Calculated properties

compound	symmetry	system	method	remark	result
tetragonal Ba₆SbAsCl₂Br₄	I4/mmm, tetragonal	-	HSE06	-	energy of mixing from Ba3AsClBr2 and Ba3SbClBr2 in the P4/mmm structure -1.986 meV/atom
tetragonal Ga₅LaCa₄	P4/mmm, tetragonal	-	r²SCAN	-	reflectance (450 nm) 55 %; reflectance (550 nm) 63 %; reflectance (633 nm) 66 %; reflectance (650 nm) 67 %
monoclinic H₄CoO₂Br₂	C2/m, monoclinic	substitutional iodine impurity at the bromine site (I_Br), 1 in 6	r²SCAN	-	computed gap between filled and empty levels 1.635 eV
cubic Co₄V₃NbSi₄	P-43m, cubic	-	r²SCAN	-	bulk modulus 207 GPa
monoclinic GaAlAg₄Y₆	C2/m, monoclinic	-	PBEsol	-	bulk modulus 74 GPa
La3YRu2	C2/m	-	r²SCAN	-	field gradient Vzz (Y) -0.75 ×10²¹ V/m²; field gradient's asymmetry (Y) 0.15
Ba4Zn2Ga3	C2/m	-	r²SCAN	-	electrons per atom (filled shells, Ba 5p) 6.0; band centre from the Fermi level (filled shells, Ba 5p) -14.22 eV; electrons per atom (filled shells, Zn 3d) 10; band centre from the Fermi level (filled shells, Zn 3d) -7.32 eV; electrons per atom (filled shells, Ga 4s) 1.5; band centre from the Fermi level (filled shells, Ga 4s) -5.90 eV
monoclinic PbBaK₂F₈	P2/m, monoclinic	-	r²SCAN	-	volume 17.7 Å³/atom
Ba3WO6	P1	-	r²SCAN	-	electron density of states mass 2.6 m_e; effective density of conduction states at 300 K 1e+20 per cm³; distance to the next conduction band 0.04 eV; hole density of states mass 17 m_e; effective density of valence states at 300 K 1.8e+21 per cm³; distance to the next valence band 0.00 eV
triclinic ZnRb₂P₂Se₆	P-1, triclinic	-	r²SCAN+rVV10	-	hole mass (at 24° from [011]) 1.6 m_e; hole mass (at 18° from [11−1]) 2.9 m_e; hole mass (at 28° from the normal to the bc plane) 4.3 m_e
tetragonal Ni₂YSi₂	P4/nmm, tetragonal	-	HSE12s	-	computed band gap 0.00 eV
orthorhombic AgPd₈Ge₂	Immm, orthorhombic	-	r²SCAN	-	mean Bader charge (Pd) -0.14 e; mean Bader charge (Ag) 0.11 e; mean Bader charge (Ge) 0.52 e
amorphous Si–Al–O (19.5 at.% Si, 16.6 at.% Al and 63.9 at.% O)	-	-	r²SCAN+rVV10	a learned potential made the glass; this method failed its lab check; its conductivities tend to be low	Allen-Feldman thermal conductivity at 300 K 0.997 W/(m K); thermal diffusivity at 300 K 0.508 mm²/s
orthorhombic MgLuRbS₃	Cmcm, orthorhombic	-	HSE06	-	computed least direct gap 4.05 eV; computed band gap with spin-orbit coupling 3.93 eV
monoclinic Cu₃MnAu₈	C2/m, monoclinic	-	SevenNet-0 (machine-learned potential)	-	bulk modulus 132 GPa
monoclinic BiRhBa	C2/m, monoclinic	-	r²SCAN+rVV10	-	states at Fermi level with spin-orbit coupling 0.39 per eV per atom